{"formula": "Cd2SiGeP3As", "sg": "P1", "xc": "PET-MAD-S 1.6 (machine-learned potential)", "formation energy [eV/atom]": -0.2}